First-principles data

HSE06 predicts that PbInFeF6 [P3m1, #156] (remark: another spin order may be lower) has a magnetic moment per formula unit of 5.00 μB.

r2SCAN+U predicts that Na3MnCr2O6 [C2/m, #12] has a total spin moment of 0.00 μB/formula unit.

r2SCAN+U gives K2Ni2C6O15 [R-3c, #167] (remark: the magnetic order is undecided) a magnetic moment per formula unit of 0.00 μB.

r²SCAN gives FeCoB2 [P2_1/m, #11] a total spin moment of 0.00 μB per formula unit.

r2SCAN+rVV10 gives RbInO2 [R-3m, #166] a total spin moment of 0.00 μB/formula unit.

PBE predicts that ScIr3B2 [P-62m, #189] has a total magnetic moment of 0.00 μB per formula unit.

PBEsol predicts that antiperovskite Mn3PtN [Pm-3m, #221] (remark: not the ground state) has a total spin moment of 7.22 μB/formula unit.

r²SCAN predicts that Hf2Ta4Os2Rh5Sb5Te2 [C2, #5] has a net moment of 0.00 μB/formula unit.

LDA gives SnReS4 [P3m1, #156] (remark: another spin order may be lower) a magnetic moment of 0.79 μB/formula unit.

r²SCAN predicts that Pd9B [R-3, #148] (remark: the magnetic order is undecided) has a total spin moment of 0.67 μB/formula unit.

PBEsol+U predicts that Fr2MoOI5 [I4mm, #107] (remark: not the ground state) has a M_tot of 1.00 μB per formula unit.

HSE06+D3 predicts that tenorite (cupric oxide) (remark: in its own antiferromagnetic order) has a net magnetic moment of 0.00 μB/formula unit.

r²SCAN predicts that Mn2AlTe4 [Fd-3m, #227] has a net magnetic moment per f.u. of 8.99 Bohr magnetons.

r2SCAN+rVV10 predicts that Cd2SeCl2 [I-4m2, #119] has a total magnetic moment of 0.00 μB/formula unit.

r²SCAN gives Pd2Tl2Pb [P-3m1, #164] a net magnetic moment of 0.00 μB/formula unit.

LDA predicts that MnFe2PtPd8 [Pmm2, #25] (remark: another spin order may be lower) has a net magnetic moment of 13.05 μB/formula unit.